At the r²SCAN level, rhombohedral RhCo4NiGa2 in R-3m, no. 166 (remark: another spin order may be lower) shows a magnetic moment of 7.62 μB/formula unit.

According to r²SCAN, CsAg2F7 in Pmc21 has a net magnetic moment of 0.00 μB per formula unit.

At the PBE0 level, tetragonal SrAuF in P4/nmm, no. 129 shows a net magnetic moment per formula unit of 0.00 μB.

According to r²SCAN, SrBi2TiO6 in P4/mmm (remark: another spin order may be lower) has a net magnetic moment per formula unit of 2.00 μB.

At the r2SCAN+U level, triclinic Mg(VO)4(PO4)4 in P1, no. 1 shows a total spin moment per formula unit of 2.00 μB.

At the HSE06 level, tetragonal BaAg2O2 in I41/amd, no. 141 shows a magnetic moment of 0.00 μB per formula unit.

According to r2SCAN+rVV10, Ba3PdO in Pnma has a total magnetic moment of 0.00 μB/formula unit.

At the r²SCAN level, BaGeReO6 in P312 shows a magnetic moment per formula unit of 0.00 μB.

According to PBE, cubic LiPt2Al in Fm-3m, no. 225 has a total magnetic moment per formula unit of 0.00 μB.

At the r²SCAN level, monoclinic Cu2NiO4 in P2/m, no. 10 shows a total spin moment of 0.02 μB per formula unit.

According to r2SCAN+D4, orthorhombic YTe2S in Cmcm, no. 63 has a magnetic moment of 0.00 μB per formula unit.

At the PBE+U level, monoclinic Na3CrP2O8 in C2/c, no. 15 (remark: another spin order may be lower) shows a total magnetic moment of 3.00 μB per formula unit.

According to r²SCAN, tetragonal LiHf4N5 in I4/m, no. 87 has a magnetic moment of 0.00 μB/formula unit.

According to r2SCAN+rVV10, tetragonal GaAlF4 in P4/mbm, no. 127 has a total magnetic moment of 0.00 μB per formula unit.

At the r2SCAN+rVV10 level, BiMo2O6 in C2/c shows a magnetic moment of 0.00 μB/formula unit.

At the r²SCAN level, Ti3PdC in C2/m shows a magnetic moment of 0.12 μB per formula unit.

At the r²SCAN level, orthorhombic CuMnCrS4 in Imma, no. 74 shows a net moment of 6.00 μB per formula unit.

According to HSEsol, orthorhombic InAlP2 in Pna21, no. 33 has a net moment of 0.00 μB per formula unit.

According to r2SCAN+U, MnOs2O6 in Pbcn has a total magnetic moment per formula unit of 0.00 μB.

According to r²SCAN, orthorhombic LaBiF6 in Amm2, no. 38 has a total magnetic moment of 0.00 μB per formula unit.

According to r²SCAN, hexagonal LiZnGaN2 in P63mc, no. 186 has a net magnetic moment of 0.00 μB/formula unit.

According to HSE06, orthorhombic KAlH2 in Cmcm, no. 63 has a magnetic moment per formula unit of 0.00 μB.

According to r²SCAN, cubic YHF2 in Fm-3m, no. 225 has a net magnetic moment per formula unit of 0.00 μB.

According to r2SCAN+rVV10, YF3 in Pm-3m has a total magnetic moment of 0.00 μB per formula unit.